HSE gives HfCu<sub>3</sub>Cs<sub>2</sub>F<sub>12</sub> (R-3m) an electronic dielectric constant of 2.19, a refr. index of 1.48, a Δn of 0.048, a sub-gap reflectivity R of 0.037 and an α<sub>el</sub> of 20.4 Å³ per formula unit.
r²SCAN with HSE06 band edges predicts that Ti on the Mg site in geikielite (TiMgO<sub>3</sub>) (R-3) (in the growth regime where the defect forms most readily) (remark: further charges may be stable) has a formation energy at the VBM for charge state +2 of -7.81 eV, a formation energy at the VBM for charge state +1 of -3.88 eV and a formation energy at the VBM for charge state -1 of 5.04 eV.
r²SCAN+U predicts that FeLaBaO<sub>4</sub> (Pnma) has a mean net atomic charge of Ba from Bader analysis of 1.56 e, a mean net atomic charge of La from Bader analysis of 2.12 e, a mean net atomic charge of Fe from Bader analysis of 1.76 e and a mean net atomic charge of O from Bader analysis of -1.36 e.
r²SCAN+rVV10 gives TiIr<sub>3</sub>(100) with a Bi(0001) overlayer a work of separation of 2.58 J/m2, a minimum interfacial distance of 2.82 Å and a work function difference (Bi minus TiIr<sub>3</sub>) of -0.96 eV.